Computed values

rocksaline MgMoN2
functional: DFT-PBEsol
lowest optical phonon at the zone centre (negative if imaginary): 122.5 cm⁻¹
mean lattice thermal conductivity at 300 K: 54.44 W/(m K)
lattice thermal conductivity across the c axis at 300 K: 67.31 W/(m K)
lattice thermal conductivity along the c axis at 300 K: 28.69 W/(m K)
mean lattice thermal conductivity at 300 K with a single isotope of each element: 66.73 W/(m K)

half-Heusler HoNiSb
functional: DFT-HSE06
remark: 4f levels left out
computed least direct gap: 1.55 eV

Al4P3As (R3m, No. 160)
functional: MACE-MPA-0 (machine-learned potential)
lowest optical phonon at the zone centre (negative if imaginary): 73.47 cm⁻¹

YMnSbO (P4/nmm, No. 129)
functional: r2SCAN+rVV10
volume: 19.3 Å³ per atom

RuWMo2 (Fm-3m, No. 225)
functional: DFT-PBEsol
density: 13.17 g/cm³
mean distance to the nearest neighbour: 2.692 Å
lattice constant a: 6.218 Å
mean distance from the Ru site to its 8 nearest neighbours: 2.692 Å

Tl2Cd3PoTe3 (P21/m, No. 11)
functional: DFT-HSE06
computed band gap: 1.00 eV

tetragonal Pt2Si, +3% isotropic strain within the (001) plane
functional: DFT-r2SCAN
lowest optical phonon at the zone centre (negative if imaginary): 156.7 cm⁻¹

ReNF (Pmn21, No. 31), nonmagnetic calculation
functional: DFT-r2SCAN
bulk modulus: 206 GPa

AlPO4 (I-4, No. 82)
functional: PBE0
computed band gap: 8.30 eV
observed: AlPO4 (phase not stated): optical gap = 8.1 eV

CsTcCl6 (R-3, No. 148)
functional: r2SCAN+rVV10
density: 3.46 g/cm³
cohesive energy: 3.24 eV/atom
states at Fermi level: 0.421 per eV per atom

Si2H4O(OH)Cl (P1, No. 1)
functional: r2SCAN+rVV10
volume: 14.1 Å³ per atom

zinc blende LiI
functional: DFT-PBEsol
computed band gap: 4.32 eV
observed: LiI (Fm-3m): band gap = 6.0 eV

TlBC4N4 (I41/a, No. 88)
functional: DFT-r2SCAN
remark: without LO-TO splitting
highest zone-center phonon frequency: 2289 cm⁻¹

Li3TaS4 (I-42m, No. 121)
functional: r2SCAN+rVV10
volume: 20.9 Å³ per atom

CaCuSe2 (P4/mmm)
functional: DFT-r2SCAN
volume: 23.0 Å³ per atom

VP (P63/mmc, No. 194)
functional: DFT-r2SCAN
density of states within about 0.2 eV of the Fermi level: 0.946 states/eV per atom